Calculated properties

Calculations on O₁₂Pb₃Sn₅ (P1, No. 1) with MACE-MPA-0 (machine-learned potential) yield a cell volume (20 atoms) of 309.7 Å³. Calculations on Se₆SnVZr (R3, No. 146) with rVV10 yield a cell volume (hexagonal axes) of 677.9 Å³ and a number of atoms in the cell of 27. Calculations on CaO₈V₃ (Cm, No. 8) with r2SCAN yield a cell volume of 309.6 Å³ and a number of atoms in the cell of 24. Calculations on CePu₂Rb₃S₆ (C2/m, No. 12) with r²SCAN+rVV10 yield a cell volume (24 atoms) of 691.0 Å³ and a volume per atom of 28.79 Å³.